Simulation summary

harmonic phonons (r²SCAN+U, with PBE+U's Born charges) predicts that Li3UO4 (space group I4/mmm) has a ratio of upper to lower edge of the lowest phonon band gap (r2SCAN+U, 1 if no gap) of 1.08, a vibrational zero-point energy at the r2SCAN+U level of 58.6 meV/atom, a vibrational entropy at 298 K (r2SCAN+U) of 168.0 J/(mol K) and a phonon heat capacity at 298 K in the harmonic approximation (r2SCAN+U) of 161.6 J/(mol K).